DFT results

Within r2SCAN meta-GGA, Cr3Si-type Mo$_{3}$Al is found to have a magnetization M of 0.0 μ_B/atom.